Compound  Space group  Case  Functional  Mean screening shift of Ni 2p3/2 [eV]
orthorhombic Al1 Nd1 Ni4  Cmmm  element: Ni  r2SCAN  -0.19